First-principles data

Crystal; Symmetry; System; measured; Method; Remark; Result
CdS; R3m; at 300 K; -; r²SCAN+rVV10; -; "phonon thermal conductivity in the a direction inside one 100 nm grain 5.0 W/mK; b-axis lattice thermal conductivity of a single 100 nm grain 5.0 W/mK; lattice thermal conductivity κL of an individual 100 nm crystallite along the c axis 4.7 W/mK"
2L-ZrCl₂; -; -; -; r²SCAN+rVV10; this method failed a lab check: normal stiffness; normal interface stiffness (Knn) 58.7 GPa/nm
Sr₂Ag₄ZnAl₃; P4̄m2, #115; neutral Sr monovacancy (V(Sr)), periodic cell with 40 atoms; -; HSE06; -; density of states N(E) averaged over approximately EF ± 0.4 eV 0.467 states/eV per atom
Mo₄S₇Te; Cm, #8; neutral interstitial Te (Teᵢ), periodic cell with 24 atoms; -; HSE06+D3(BJ); doubtful: the cells may differ in a second way, such as a distortion that only some of them made, so their differences needn't come from the stated change; "computed maximum gap around the Fermi energy 0.237 eV; computed E_gap (HOMO-LUMO) 0.237 eV"
Cu₃Sn₂S₂; R3̄m, #166; -; -; LDA; -; formation energy -0.18 eV/atom
HoZn₂; Imma, #74; -; -; r2SCAN; -; "smallest zinc–zinc separation d_min 2.54 Å; NN Ho–Zn separation 3.01 Å"
Cs₂KGaAs₂; Ibam, #72; -; -; r²SCAN+rVV10; -; E(VB) − E(VB−1) 0.06 eV
Y₂MnFeCl₂; P3m1, #156; -; -; r²SCAN+rVV10; -; "Y 4d partial density of states at the Fermi level per eV per Y atom 0.15; Mn 3d partial density of states at the Fermi level per eV per Mn atom 0.48; Fe 3d partial density of states at the Fermi level per eV per Fe atom 0.50; Cl 3p partial density of states at the Fermi level per eV per Cl atom 0.008"
Y₃Sc₃RuBi₂; P31m, #157; Pb at the Bi position (Pb(Bi)), sublattice concentration 1/6; -; r2SCAN; -; "lattice parameter a 7.949 Å; c 4.218 Å; mean distance between the dopant and its 9 nearest neighbours 3.192 Å; per-atom volume change ΔV/V0 -0.103 %"
Ag₂O₃; Fdd2, #43; interstitial O (Oᵢ), reservoirs: phases into which the host would decompose; -; r²SCAN with HSE06 band edges; further charges may be stable; defect formation energy E^f for a mid-gap Fermi level 1.18 eV
CdAsP; I2₁2₁2₁, #24; Ge at the P position (Ge(P)), growth conditions giving the lowest defect formation energy; -; r²SCAN with HSE06 band edges; -; defect formation energy E^f for a mid-gap Fermi level 1.04 eV
ZnMn₄N₃; P6₃/mmc, #194; -; -; r2SCAN; -; worst-axis resistivity scaling figure of merit ρ0 × λ 41.1 ×10⁻¹⁶ Ω m²
LaAu₄; I4/mmm, #139; -; -; PBEsol; -; "C33 154.9 GPa; C44 15.82 GPa; direction-averaged Drude plasma frequency 5.296 eV; Drude ħω_p (ab-plane component) 5.517 eV; c-axis Drude plasma frequency 4.823 eV; directionally averaged resistivity–mean free path product 14.45 10⁻¹⁶ Ω m²"
SrPdZnGa₂; I4̄m2, #119; -; -; PBEsol; -; formation energy -0.52 eV/atom
vacancy-ordered double perovskite Cs₂TeBr₆; -; calculated at 300 K; -; r²SCAN+rVV10; -; "cubic force at classical thermal amplitudes (% of harmonic) 24; percentage contribution of four-phonon processes to the scattering of heat-carrying phonons 22; 100 × κC/(κP + κC) 21"
Sr₂Ti₆O₁₁N₂; Cm, #8; -; -; r²SCANh; -; cell volume per atom 12.3 A^3/atom
Sc₂GaS; Cmcm, #63; -; -; r2SCAN; -; "G 60.5 GPa; Young's modulus (Y) 149 GPa; transverse contraction ratio 0.23; calculated density 4.25 g/cm^3; modulus of hydrostatic compression 93.2 GPa; universal anisotropy 0.78"
WO3; P63/mcm; electrons; -; HSE06+SOC; -; "thermoelectric power (TEP) at 900 K with doping of 1e+18 per cubic centimetre -612 uV/K; thermoelectric power (TEP) at 900 K with doping of 1e+19 per cubic centimetre -417 uV/K; thermoelectric power (TEP) at 900 K with doping of 1e+20 per cubic centimetre -238 uV/K; thermoelectric power (TEP) at 900 K with doping of 1e+21 per cubic centimetre -86 uV/K"
CuHfSn; P63mc; -; -; HSE06; -; density of states N(E) averaged over approximately EF ± 0.2 eV 0.293 states/eV per atom
Ti3Pt2NiGe3; P3m1; (11-20) surface, 8.2 Å film; -; r2SCAN; -; surface electron affinity 4.16 eV
Li4CaB10O16(OH)4; Pnc2; O vacancy, site 4c at 0.39 0.09 0.06, in the growth that favours it most; -; r²SCAN with HSE06 band edges; further charges may be stable; defect formation energy E^f for a mid-gap Fermi level 4.21 eV
Au(AsF₆)F; P2₁/c, #14; -; -; r²SCAN+rVV10; -; "ΔE_hull 10 meV per atom; E_coh 3.30 eV/atom; calculated density 5.18 g/cm^3; DFT+SOC formation energy -1.851 eV/atom"
KMgH₂F; P4/mmm, #123; -; -; r2SCAN; -; "K 3p electron count per atom (filled states) 6.0; occupied K 3p band center relative to the valence band maximum -12.89 eV; H 1s electron count per atom (filled states) 1.6; occupied H 1s band center relative to the valence band maximum -1.87 eV; F 2p electron count per atom (filled states) 5.8; occupied F 2p band center relative to the valence band maximum -5.03 eV"
Ba₂MgCd₃Ge₄; C222, #21; +0.5% isotropic strain within the (001) plane; -; r²SCAN-L; doubtful; density of states N(E) averaged over approximately EF ± 0.2 eV 0.317 states/eV per atom
Ti₂Si₂O₇; P2₁/c, #14; double counting: following, bands: r2scan, kelvin: 1200; -; r²SCAN+DMFT at 1200 K; -; minimum of the magnetic-ion character at the VBM and at the CBM (DMFT, 0 if gapless or if the gap is set by a wide band) 92 %
Cs₃NaPb₄; Cmcm, #63; -; -; r2SCAN; -; specific heat cv at 298 K 0.158 kJ/(kg K)
YPtSb(100)/BaHfN₂(001); -; -; -; r²SCAN+rVV10; -; "work per unit area to separate the interface into two free surfaces 0.886 J/m^2; shortest interfacial contact distance 2.02 Å; potential step due to the interface dipole 1.86 eV"
Sr₇Hf(BO₃)₆; R3̄, #148; n-type conduction; -; HSE06+SOC; -; "thermoelectric power (TEP) at 300 K with doping of 1e+18 per cubic centimetre -429 uV/K; thermoelectric power (TEP) at 300 K with doping of 1e+19 per cubic centimetre -236 uV/K; thermoelectric power (TEP) at 300 K with doping of 1e+20 per cubic centimetre -82 uV/K; thermoelectric power (TEP) at 300 K with doping of 1e+21 per cubic centimetre -9 uV/K"
molybdenite (MoS₂); P6₃/mmc, #194; -; formation enthalpy = -0.951 eV/atom (298 K, crystalline, fluorine bomb calorimetry); r²SCAN+rVV10; -; formation energy -0.99 eV/atom
amorphous In₄₀O₆₀; -; Ga at the In position (Ga(In)), average over sites; -; HSE06; "this method failed its lab check; a learned potential made the glass; the carrier often lies away from the defect"; "(+/0) level relative to the valence band maximum 0.63 eV; (+/0) level's depth below the conduction band minimum 1.49 eV"
Ga4AsP3; P-43m; O on As's site; -; HSE06; further charges may be stable; "(+/-) level relative to the valence band maximum 1.38 eV; (+/-) level's depth below the conduction band minimum 0.56 eV"
Y₃Pd₂Sn₄; C2/m, #12; -; -; r2SCAN; -; "second-order elastic constant C44 39.4 GPa; second-order elastic constant C55 26.2 GPa; second-order elastic constant C66 31.7 GPa; second-order elastic constant C15 -27.1 GPa; second-order elastic constant C25 -10.6 GPa; second-order elastic constant C35 -14.4 GPa"